DFT results

SevenNet-l3i5 (machine-learned potential) predicts that GaRhRuZr (space group F-43m, cubic) has a cell volume V of 253.9 Å³ and a number of formula units Z of 4.
r2SCAN+rVV10 gives Br12Cd3Rb4Sn (space group Im-3m, cubic) a unit cell volume (40 atoms) of 1354 Å³ and a volume per atom of 33.85 Å³.
r2SCAN gives La2ScAl2 (space group P4/mbm) a unit cell volume of 286.9 Å³ and a number of atoms in the cell of 10.
PBEsol predicts that CGe4Si (space group P3m1, trigonal) has a cell volume V (6 atoms) of 110.1 Å³.
r2SCAN+U predicts that Ba2CrO6W (space group I4/mmm, tetragonal) has a unit cell volume (Z = 2) of 259.2 Å³ and a volume per atom of 12.96 Å³.
r2SCAN predicts that Cs4Mg2SiSn (space group Amm2, orthorhombic) has a unit cell volume of 723.8 Å³, a number of formula units Z of 2 and a volume per atom of 45.24 Å³.
HSE06 predicts that CuNi2Pd2 (space group Cmcm, orthorhombic) (remark: doubtful: the cell isn't fully relaxed) has a cell volume (20 atoms) of 265.8 Å³.
PET-OMat-S (machine-learned potential) predicts that GeSb2Se2Te2 (space group Imm2, orthorhombic) has a volume of the conventional unit cell (Z = 2) of 427.6 Å³.
HSE06 gives HfZr2Ru3Co3Al3 (space group Imm2) a cell volume V of 344.0 Å³, a number of formula units Z of 2 and a volume per atom of 14.33 Å³.
r2SCAN predicts that Ba2Zn4AlGaIn2 (space group Amm2) has a cell volume V (20 atoms) of 479.7 Å³ and a volume per atom of 23.99 Å³.
r2SCAN+U predicts that CaNi4O8 (space group R-3m, rhombohedral) has a volume of the unit cell (hexagonal axes, Z = 3) of 464.9 Å³.
PBEsol gives GeO8SiSn2 (space group P2/m, monoclinic) a cell volume (12 atoms) of 124.2 Å³.